Simulation summary

## tetragonal IrPdSn4 (P4/mmm, no. 123)
r2SCAN results
EFG tensor eigenvalue Vzz for Pd: -0.59 ×10²¹ V/m²
Pd-site field-gradient asymmetry parameter: 0.00
abs(CQ) for Pd: 9.49 MHz
highest NQR transition frequency for Pd: 2.85 MHz
EFG tensor eigenvalue Vzz for Sn: 6.24 ×10²¹ V/m²
Sn-site field-gradient asymmetry parameter: 0.96

## Mg2Te3O8 (C2/c)
r2SCAN results
EFG tensor eigenvalue Vzz for Mg: -0.64 ×10²¹ V/m²
Mg-site field-gradient asymmetry parameter: 0.17
abs(CQ) for Mg: 3.09 MHz
highest NQR transition frequency for Mg: 0.922 MHz

## monoclinic BiMnO(PO4) (P21/c, no. 14)
r2SCAN+U results
EFG tensor eigenvalue Vzz for Bi: -69.0 ×10²¹ V/m²
Bi-site field-gradient asymmetry parameter: 0.50
abs(CQ) for Bi: 704 MHz
highest NQR transition frequency for Bi: 115 MHz
EFG tensor eigenvalue Vzz for Mn: -2.76 ×10²¹ V/m²
Mn-site field-gradient asymmetry parameter: 0.93

## infinite-layer LaNiO2
r2SCAN+U results
EFG tensor eigenvalue Vzz for La: -1.05 ×10²¹ V/m²
La-site field-gradient asymmetry parameter: 0.00
abs(CQ) for La: 5.24 MHz
highest NQR transition frequency for La: 1.12 MHz
EFG tensor eigenvalue Vzz for O: 4.07 ×10²¹ V/m²
O-site field-gradient asymmetry parameter: 0.36